{"compound": "Ni3PdGe4", "space_group": "P2_1/m, No. 11", "method": "PBE", "unit cell volume [Å³]": 231.7, "number of atoms in the cell": 16, "volume per atom [Å³]": 14.48}
{"compound": "gamma-GaSe", "space_group": "R3m", "method": "vdW-DF", "unit cell volume (hexagonal axes) [Å³]": 339.0, "number of atoms in the cell": 12}
{"compound": "Ga2TeSe2", "space_group": "P1", "method": "HSE06", "unit cell volume [Å³]": 277.8, "number of atoms in the cell": 10, "volume per atom [Å³]": 27.78}
{"compound": "V2AuGe", "space_group": "Pmmn", "method": "r2SCAN", "unit cell volume (8 atoms) [Å³]": 121.8}